Calculations on Br₃Cu₂F (space group C2/m) with r²SCAN+U+rVV10 yield an energy above the ground-state hull of 88 meV per atom and a D_calc of 4.70 g/cm^3.
Calculations on the Pd-Ag-Zn compound PdAg₂Zn (space group P4/mmm) with r²SCAN yield a wavelength of the dip in R(λ) of 400 nm and a minimum reflectance of the dip of 52 %.
Calculations on GdBiCu2O2S2 (space group P4mm) with HSE yield a theoretical minimum direct energy gap of 1.74 eV and a theoretical band gap with SOC of 1.48 eV.
With r²SCAN+U, we obtain for V5O4(BO3)2 (space group P21212) an E_form of -2.52 eV/atom.
Calculations on Sr2RhGa (space group R3m) with r²SCAN+rVV10 yield an exfoliation energy of 44.4 meV Å⁻², an E_exf of 176 meV per atom, a monolayer density of states at the Fermi level of 0.57 per eV per atom, a monolayer WF of 2.85 eV and a monolayer thickness between outermost atomic centers of 3.99 Å.
With r²SCAN+rVV10, we obtain for Cs2LiInBi2 (space group Ibam) a density of states effective mass for electrons of 0.63 mₑ, a 300 K effective density of conduction-band states NC of 1.2e+19 cm^-3, a ΔE to next CB of 0.13 eV, an effective mass (holes) of 0.51 mₑ, a density-of-states mass md* for holes of 0.65 mₑ and an effective density of states in the valence band at room temperature of 1.3e+19 cm^-3.
Calculations on AsO₄Sc (space group I4₁/a) with HSE yield a lowest q = 0 optical phonon frequency ν_opt (minus sign if imaginary) of 184.4 cm⁻¹.
With r²SCAN, we obtain for Rb₂KThF₈ (rubidium potassium thorium fluoride) (space group I-4m2) a theoretical electronic band gap of 0.07 eV.
With mBEEF, we obtain for Nb₃C₂ (niobium carbide) (space group P4/mbm) a DOS within ~0.4 eV of EF of 0.420 states/eV per atom.
Calculations on the neutral Se vacancy (7-fold site) in Cs₂SrSn₂Se₄ (cesium strontium tin selenide) (space group C2/m) (relative to the pure elements, supercell of 27 atoms) with MS0 (remark: doubtful: it includes the strain energy of another functional's geometry) yield a formation energy of 2.64 eV.
With r²SCAN, we obtain for a neutral In vacancy in Pd2In3 (space group P-3m1) (site 2d at 1/3 2/3 0.64, In-rich) an energy of formation with atoms fixed at their unrelaxed positions of 2.02 eV and a total moment difference (final − initial) of 0.0 μ_B.
Calculations on NiAs-type ScTe (space group P6₃/mmc) with r²SCAN+rVV10 yield an absorptive part of the interband relative permittivity at 3 eV of 5.6 and an absorptive part of the interband relative permittivity at 5 eV of 8.1.